First-principles data

| compound | space group | case | theory | remark | result |
|---|---|---|---|---|---|
| W2N3 | P63/mmc | - | r2SCAN | - | magnetization M 0.00 μB/atom |
| ScNi$_{5}$ | F-43m | double counting: fixed, bands: r2scan, kelvin: 600 | r²SCAN+DMFT at 600 K with a fixed double counting, paramagnetic | - | energy gap from paramagnetic DMFT 0.0 eV; maximum single-axis long-lived local moment of the paramagnetic phase from DMFT 0.38 Bohr magnetons; largest equal-time local moment along one axis in DMFT 1.01 Bohr magnetons |
| Tl$_{2}$PrYSe$_{4}$ | P2/m | - | r²SCAN+rVV10 shifted to the HSE06 gap | 4f levels left out | computed excess of the optical onset over the energy gap 1.08 eV; direct absorption edge (α = 10 μm⁻¹) 3.45 eV; direct contribution to the absorption coefficient at 589 nm 0.048 per μm; maximum theoretical PV efficiency for a 0.5-micrometer-thick absorber (direct absorption only) 6.2 % |
| RhZn$_{4}$ | I4/m | - | r2SCAN | - | Im ε$_{inter}$ at ħω = 0.5 eV 32; Im ε$_{inter}$ at ħω = 0.75 eV 39; Im ε$_{inter}$ at ħω = 1 eV 22; Im ε$_{inter}$ at ħω = 1.25 eV 22; Im ε$_{inter}$ at ħω = 1.5 eV 24; Im ε$_{inter}$ at ħω = 2 eV 20 |
| BaAgAuSb$_{2}$ | P4/nmm | - | r²SCAN+rVV10 | - | NN Au–Sb separation 2.70 Å; NN Ag–Sb separation 2.85 Å; NN Ba–Sb separation 3.65 Å |
| LuIrSi | Pnma | holes | r²SCAN + spin-orbit coupling | The undoped crystal's own electrons and holes change the coefficient by 10 μV/K or more up to 10²¹ per cm³ at 300 K, up to 10²¹ at 600 K and up to 10²¹ at 900 K, and the second set's often at heavier doping and lower temperature too. Those values, of which some even have their sign reversed, hang on the overlap, and on giving electrons and holes the same relaxation time. HSE06 gives these bands no gap | Seebeck coefficient S at T = 300 K and doping concentration 1e+18 cm⁻³ -5 μV/K; Seebeck coefficient S at T = 300 K and doping concentration 1e+19 cm⁻³ -5 μV/K; Seebeck coefficient S at T = 300 K and doping concentration 1e+20 cm⁻³ -5 μV/K; Seebeck coefficient S at T = 300 K and doping concentration 1e+21 cm⁻³ -5 μV/K |
| AlB2-type titanium diboride | P6/mmm | - | r²SCAN + spin-orbit coupling | The undoped crystal's own electrons and holes change the coefficient by 10 μV/K or more up to 10²¹ per cm³ at 300 K, up to 10²¹ at 600 K and up to 10²¹ at 900 K, and the second set's often at heavier doping and lower temperature too. Those values, of which some even have their sign reversed, hang on the overlap, and on giving electrons and holes the same relaxation time. r2SCAN can close a real gap | intrinsic a-axis thermopower at 300 K -17 μV/K; intrinsic a-axis thermopower at 600 K -33 μV/K; intrinsic a-axis thermopower at 900 K -42 μV/K; thermopower S (undoped, c direction, 300 K) -20 μV/K; thermopower S (undoped, c direction, 600 K) -40 μV/K; thermopower S (undoped, c direction, 900 K) -54 μV/K |
| MgHg$_{3}$Te$_{4}$ | Amm2 | - | BEEF-vdW | - | lowest Γ-point phonon frequency excluding acoustic modes (imaginary reported as negative) 14.35 1/cm |
| SrSn$_{2}$As$_{2}$(0001) [R-3m] on top of LaZn$_{5}$(10-10) [P6/mmm] | - | - | r²SCAN+rVV10 | - | work of separation W$_{sep}$ 1.01 J/m^2; shortest interfacial contact distance 2.70 Å; Φ(film) − Φ(substrate) 0.55 eV |
| Ag$_{4}$ZrS$_{4}$ | I-42m | - | r2SCAN | - | modulus of elasticity in shear 14.4 GPa; elastic modulus 39.2 GPa; Poisson's ratio 0.36; mass per unit volume 5.18 g/cm^3; bulk modulus 43.4 GPa; universal anisotropy 1.6 |
| CdThV$_{2}$O$_{8}$ | I-4m2 | - | r²SCAN shifted to the HSE06 gap | - | n(0) 2.07; optical permittivity ε$_{opt}$ 4.28; index of refraction at 589 nm 2.13; Δn (long-wavelength limit) 0.150; optical birefringence at 589 nm 0.164; reciprocal dispersive power 26 |
| CAsO$_{3}$ | R-3m | - | r²SCAN+D3(BJ) | - | lowest Γ-point phonon frequency excluding acoustic modes (imaginary reported as negative) -290.0 1/cm |
| Sc$_{2}$CuRh$_{3}$Si$_{4}$ | C222 | - | PET-OMat-S (machine-learned potential) | - | E$_{form}$ -0.87 eV atom⁻¹ |
| Rb$_{2}$Li$_{2}$OBr$_{2}$ | I4/mmm | - | BLYP+D3 | - | lowest Γ-point phonon frequency excluding acoustic modes (imaginary reported as negative) -219.1 1/cm |
| Ca2BiZrO6 | R3 | - | r2SCAN | - | modulus of elasticity in shear 59.6 GPa; elastic modulus 155 GPa; Poisson's ratio 0.30; mass per unit volume 5.61 g/cm^3; bulk modulus 126 GPa; universal anisotropy 0.17 |
| Ag2Ta4O11 | R-3c | O vacancy, site 36f at 0.03 0.28 0.53, in equilibrium with the phases into which the crystal would decompose | r²SCAN with HSE06 band edges | further charges may be stable | energy of formation for net charge +2 with the electron chemical potential at the VBM -1.60 eV; energy of formation for net charge +1 with the electron chemical potential at the VBM 1.35 eV; energy of formation for net charge 0 with the electron chemical potential at the VBM 3.92 eV |
| non-crystalline 53Nb$_{2}$O$_{5}$–47Ta$_{2}$O$_{5}$ (mol%) | - | - | r²SCAN+rVV10 | a learned potential made the glass; the cells have voids | dens. 5.58 g/cm^3 |
| TlFeF6 | R-3 | - | HSE06 | - | E$_{form}$ -2.26 eV atom⁻¹ |
| TlAuCl2F2 | C2/c | - | r²SCAN+rVV10 shifted to the HSE06 gap | - | computed excess of the optical onset over the energy gap 0.11 eV; direct absorption edge (α = 10 μm⁻¹) 3.03 eV; direct contribution to the absorption coefficient at 589 nm 0.00 per μm; maximum theoretical PV efficiency for a 0.5-micrometer-thick absorber (direct absorption only) 10.4 % |
| RbAs | P2$_{1}$2$_{1}$2$_{1}$ | - | r²SCAN+rVV10 | - | elastic stiffness C44 6.8 GPa; elastic stiffness C55 13.5 GPa; elastic stiffness C66 4.6 GPa |
| MgTaNbO$_{6}$ | P-31c | - | r2SCAN | - | electric field gradient V$_{zz}$ at Mg 0.26 ×10²¹ V/m²; Mg quadrupolar asymmetry parameter η$_{Q}$ 0.00; magnitude of the Mg quadrupole coupling constant 1.23 MHz; highest pure quadrupole resonance frequency of magnesium 0.369 MHz; electric field gradient V$_{zz}$ at Ta 14.4 ×10²¹ V/m²; Ta quadrupolar asymmetry parameter η$_{Q}$ 0.00 |
| vergasovaite (Cu$_{3}$MoO$_{5}$(SO$_{4}$)) | - | - | HSE06 | - | largest unsigned sphere-projected magnetic moment among copper sites 0.77 Bohr magnetons; largest unsigned sphere-projected magnetic moment among oxygen sites 0.16 Bohr magnetons |
| ZnAlAsSe | Pmm2 | temperature: 300 | Boltzmann equation in r²SCAN+rVV10 | - | average κ$_{lat}$ (r2SCAN+vdW, 300 K) 16.7 W m⁻¹ K⁻¹; minimum over directions of the lattice thermal conductivity κ$_{l}$ at 300 K from r2SCAN Boltzmann transport 14.51 W m⁻¹ K⁻¹; max/min LTC anisotropy at 300 K (DFT-r2SCAN + BTE) 1.38; r2SCAN Boltzmann-equation mean phonon linewidth relative to frequency at 300 K 0.98 %; fraction of the phonon thermal conductivity carried by interband tunneling at 300 K (r2SCAN BTE) 0.28 % |
| RbSb(SO4)F2 | Pna21 | - | r2SCAN | - | static dielectric constant 11.1 |
| La5NiTe2 | Pbam | - | r2SCAN | - | average spin moment m$_{s}$ per Ni site including the moments it induces 1.62 Bohr magnetons |
| HfFeAl$_{2}$ | P2$_{1}$/m | - | r2SCAN | - | magnetization M 0.00 μB/atom |
| HfZrNiAs | P2$_{1}$/m | - | r2SCAN | - | modulus of elasticity in shear 89.4 GPa; elastic modulus 225 GPa; Poisson's ratio 0.26; mass per unit volume 9.65 g/cm^3; bulk modulus 156 GPa; universal anisotropy 0.30 |
| PbPtNpO$_{6}$ | P-31c | - | r2SCAN | - | electron density-of-states effective mass 24 m_0; conduction-band effective DOS at 300 K 2.9e+21 cm⁻³; separation between the lowest conduction band and the next one of the same spin 0.00 eV; m$_{h}$* 2.0 m_0; hole DOS mass m$_{dh}$ 4.4 m_0; effective density of states for holes at T = 300 K 2.3e+20 cm⁻³ |
| rhombohedral lanthanum aluminum oxide | - | interstitial Ni (Ni$_\text{i}$) diffusion, q=+2 | r2SCAN | At the highest saddle the closed shell isn't the lowest electronic state; If the spin changes on the way, to 2 unpaired electrons, the barrier in r2SCAN could be as low as 2.36 eV; If the spin changes on the way, to 2 unpaired electrons, the barrier in HSE06 could be as low as 2.08 eV | migration barrier along [1 2 -1] 3.05 eV; 3D migration energy E$_{m}$ (upper bound) 3.15 eV |
| zinc indium selenide | R3m | - | vdW-DF3-opt2 | doubtful: it includes the strain energy of another functional's geometry | E$_{form}$ -0.49 eV atom⁻¹ |
| K$_{4}$NaHg$_{3}$F$_{12}$ | Im-3m | - | r2SCAN | - | computed energy gap 0.00 eV |
| Ca2SiB2O7 | P-421m | Al on Si's site | r²SCAN with HSE06 band edges | further charges may be stable | (0/−) acceptor level above the valence band 1.31 eV; (0/−) acceptor level below the conduction band 6.41 eV |